Simulation summary

Cd2Al3GaSe8 (C2) by r2SCAN => unit cell volume 729.3 Å³, number of formula units Z 2, volume per atom 26.05 Å³
Hf3Ge2 (P4/mbm) by HSE06 => unit cell volume 186.5 Å³, number of atoms in the cell 10, volume per atom 18.65 Å³
Cs2CuGaI6 (Fm-3m) by PET-MAD-S 1.6 (machine-learned potential) => unit cell volume (40 atoms) 1487 Å³
PbTcO₄ (lead technetium oxide) (P2₁/c, No. 14) by r2SCAN => unit cell volume 363.8 Å³, number of atoms in the cell 24, volume per atom 15.16 Å³